First-principles data

DFT-r2SCAN run on La4Sn5Si2 (space group P2/m) finished: DOS at EF = 0.37 per eV per atom
DFT-r2SCAN run on La4AuIn3 (space group P4/mmm) finished: DOS at EF = 0.82 per eV per atom
DFT-r2SCAN run on Pt3Al5Si (space group C2/c) finished: DOS at EF = 0.36 per eV per atom
DFT-r2SCAN run on Y3Mg3Pt2Au (space group P-62m) finished: DOS at EF = 0.80 per eV per atom